Compound, Symmetry, Method, Remark, Cell volume per atom [Å³/atom]
rhombohedral Nb3ReS8, R3m, GFN1-xTB (tight binding), doubtful: it relaxed to a cell whose proportions differ from the given one's by over 8%, 15.5